Na6MnO4 [P63mc], (11-20) surface, ending in Na (out of NaO) over O (out of NaO) and Na, from the bulk band edges
functional: r2SCAN+U
surface ionization energy: 2.0 eV